Calculated properties

## SrZrO3 (space group Pnma)
DFT (r2SCAN) results
thermal pressure slope ∂P_th/∂T along a at room temperature: 2.7 MPa/K
compressive thermal stress along b per unit temperature rise in a fixed cell at room temperature: 4.3 MPa/K
thermal pressure slope ∂P_th/∂T along c at room temperature: 4.5 MPa/K